Compound & Symmetry & Functional & Result \\
\hline
Ga2WN4 & P-42m & r²SCAN & volume of the conventional unit cell (7 atoms) 91.00 Å³ \\
magnesium sulfide (MgS) & P6$_{3}$mc, hexagonal & GGA-PBEsol & conventional cell volume (16 atoms) 360.6 Å³ \\